DFT results

Q: What does r²SCAN and r²SCAN+rVV10 give for GaPSe2S2 (P1)?
A: The highest polar longitudinal optical phonon frequency is 547 cm-1.

Task: estimate the r2SCAN result for Al3N2As (P63mc) (on the lattice of Ga3N2As).
Answer: theoretical band gap Eg 0.00 eV

Q: What does r2SCAN give for Zr4Au3In (P4/mmm)?
A: The shear modulus of elasticity is 46.2 GPa, the elastic modulus (E) is 122 GPa, the Poisson's ratio ν is 0.32, the crystallographic density Dx is 11 g/cc, the incompressibility K is 113 GPa and the elastic anisotropy index Aᵁ is 1.1.

Task: estimate the r2SCAN result for Sc3Se2S2 (C2/m).
Answer: pressure coefficient of the highest-frequency mode 7.3 cm-1/GPa, −d ln ω_max/d ln V 1.55, lowest mode gamma of vibrations at 50 cm-1 or higher 0.7 and B0 67 GPa

Task: estimate the r²SCAN+rVV10 result for C16H13BrO2 (P21).
Answer: energy offset between the first and second valence bands 0.00 eV

Task: estimate the r2SCAN result for a (10-11)-oriented surface of A-type yttrium oxide (terminated by half a layer of O over Y).
Answer: change in distance of the outermost O atoms from the slab midplane on relaxation -0.55 Å

Task: estimate the HSE06 result for Nb2MoSe4Te2 (P3m1) (remark: doubtful: it includes the strain energy of another functional's geometry).
Answer: formation enthalpy -0.78 eV atom⁻¹

Task: estimate the r2SCAN result for dicalcium aluminate (Fmmm).
Answer: average Bader volume of Ca 11.0 Å^3, average Bader volume of Al 3.5 Å^3 and average Bader volume of O 14.6 Å^3

Q: What does r2SCAN give for Mg14ZnBi (P-6m2)?
A: The orbital-resolved DOS at EF for Zn 3d (eV⁻¹ per Zn atom) is 0.005, the orbital-resolved DOS at EF for Bi 6s (eV⁻¹ per Bi atom) is 0.011 and the orbital-resolved DOS at EF for Bi 6p (eV⁻¹ per Bi atom) is 0.38.

Task: estimate the HSE06+SOC result for the junction between AlGaN (Al fraction 0.5) and GaN, coherently strained to (0001)-oriented Al0.5Ga0.5N.
Answer: conduction-band offset (second layer minus the first layer) -0.576 eV, theoretical band gap of the first layer 4.297 eV and theoretical band gap of the second layer 3.288 eV

Task: estimate the HSE06 result for a (001)-oriented surface of ordered CdTe0.5Se0.5 (I-42d) (terminated by half a layer of Cd over TeSe, from the bulk band edges).
Answer: surface EA 4.21 eV

Q: What does r²SCAN+rVV10 give for amorphous La64Sr36 oxide (remark: a learned potential made the glass)?
A: The mean Born effective charge (BEC) on lanthanum atoms is 3.88 e, the mean Born effective charge (BEC) on oxygen atoms is -2.54 e and the mean Born effective charge (BEC) on strontium atoms is 2.43 e.